First-principles data

| crystal | space group | case | theory | result |
|---|---|---|---|---|
| W-Mo-Ir-Ag compound WMoIrAg | #25 | (010) face, 15.7 Å thick film | DFT (r2SCAN) | near-Fermi-level density of states (DOS, window half-width ≈ 0.2 eV) 0.762 states/eV per atom |
| PbWS2Se2 | #164 | keeping the SnWS2Se2 lattice | DFT-LDA | near-Fermi-level density of states (DOS, window half-width ≈ 0.2 eV) 0.342 states/eV per atom |
| LaPdPb2Si (lanthanum palladium lead silicide) | #107 | - | TM | near-Fermi-level density of states (DOS, window half-width ≈ 0.2 eV) 0.304 states/eV per atom |
| Ni5SiAs | P4/mmm | -0.5% uniaxial strain along [001] | hybrid DFT (HSE06) | near-Fermi-level density of states (DOS, window half-width ≈ 0.2 eV) 0.397 states/eV per atom; strain energy 0.092 meV per atom; uniaxial stress (+ tensile, − compressive) -0.548 GPa |
| La-Au-Ag compound La4Au2Ag3 | #164 | - | DFT (PBEsol) | near-Fermi-level density of states (DOS, window half-width ≈ 0.2 eV) 0.742 states/eV per atom; G_H 18.21 GPa; E_Hill 49.91 GPa; elastic stiffness c11 108.0 GPa; elastic stiffness c12 70.98 GPa; elastic stiffness c13 42.26 GPa |
| Hf3Si2N | P-3m1 | - | optPBE-vdW | near-Fermi-level density of states (DOS, window half-width ≈ 0.2 eV) 0.541 states/eV per atom |
| RhNiAl2 | - | (110) film, about 12 Å thick | hybrid DFT (HSE06) | near-Fermi-level density of states (DOS, window half-width ≈ 0.2 eV) 0.365 states/eV per atom |
| Ca-Co-Zn compound Ca2Co3Zn | #166 | - | WC | near-Fermi-level density of states (DOS, window half-width ≈ 0.2 eV) 0.725 states/eV per atom; spin polarisation near the Fermi level -42.03 %; largest single-site spin moment (m_max) 1.347 μ_B |